crystal; symmetry; method; remark; result
NaPdCl₄; P2₁/c; r²SCAN+rVV10; -; net moment per formula unit 0.00 μB
kesterite CZTSe; -; r²SCAN; -; total magnetic moment 0.00 μB per formula unit
MgFeNi₃Al₅; P3m1; GGA-PBE; another spin order may be lower; total spin moment 1.24 μB per formula unit
Zn₃RhSe₄; P4̄3m; r²SCAN; -; net moment 0.00 μB/formula unit
NaB₆; Pm3̄m; r²SCAN; -; total spin moment 0.00 μB per formula unit
CaMo₂P₂; I4/mmm; GGA-PBE; -; total magnetic moment 0.00 μB per formula unit
Ca₂CoSi₃; Pnnm; GGA-PBE; -; total magnetic moment per formula unit 0.00 μB
Cs2IrCl4F2; C2/m; r²SCAN+rVV10; -; total spin moment 0.00 μB/formula unit
CrZrF₆; I4/mmm; r²SCAN+rVV10; -; total moment μ_tot 0.00 μB per formula unit
CrHf₄NbN₆; P3̄m1; DFT-LDA; another spin order may be lower; magnetic moment per formula unit 1.67 μB
VWS₂Te₂; P3m1; rVV10; another spin order may be lower; net moment per formula unit 0.79 μB
RbCdSb; P-6m2; HSEsol; -; net moment per formula unit 0.00 μB
chalcopyrite CuGaTe2; I-42d; HSE06+D3; -; net magnetic moment 0.00 μB per formula unit
Cu₈Sn₃MoSe₄S₈; Cm; r²SCANh; -; total magnetic moment 0.00 μB per formula unit
Nb₃Au; Pm3̄m; r²SCAN; -; magnetic moment 0.00 μB per formula unit
Bi₁₅MoAs₈S₁₂; P3m1; r²SCAN+rVV10; the magnetic order is undecided; magnetic moment 3.00 μB/formula unit
dysprosium oxysulfide; P3̄m1; r²SCAN; other calculations of this phase find no net moment; magnetic moment per formula unit 10.0 μB
Tl₂Mn₃F₈; C2/m; r²SCAN+U; the magnetic order is undecided; magnetic moment 15.00 μB/formula unit
La₂CeO₅; Pnma; r²SCAN; -; magnetic moment 0.00 μB/formula unit
CaPdPb₂; Cmcm; r²SCAN; -; magnetic moment 0.00 μB/formula unit
SrLu₂PtO₅; P4/mbm; r²SCAN+rVV10; -; total spin moment 0.00 μB/formula unit
Pb6Bi4SnTe11Se2; P-1; r²SCAN; -; total spin moment per formula unit 0.00 μB
double perovskite Ca2FeOsO6; P21/c; r²SCAN; -; magnetic moment 0.00 μB per formula unit
YNi₂C₂; Pm; r²SCAN; -; total magnetic moment per formula unit 0.00 μB
scheelite hafnium germanate; -; r²SCAN+rVV10; -; net moment 0.00 μB/formula unit
In₃GaP₄; I4̄2m; HSE; -; magnetic moment per formula unit 0.00 μB
Fe5AlSi4; P212121; r²SCAN; -; net moment 6.42 μB/formula unit
K₂NaMoF₆; Fm3̄m; r²SCAN+U; the magnetic order is undecided; net magnetic moment 3.0 μB per formula unit
Sr₇MgTa₁₆O₄₈; Cm; r²SCANh; -; net moment per formula unit 0.00 μB
Ta₂Os; Cmcm; GGA-PBE; -; net moment 0.00 μB/formula unit
La2MgSi2; P4/mbm; GGA-PBEsol; -; total magnetic moment 0.00 μB per formula unit
BaSi2O5; Pnma; r²SCAN; -; magnetic moment 0.00 μB per formula unit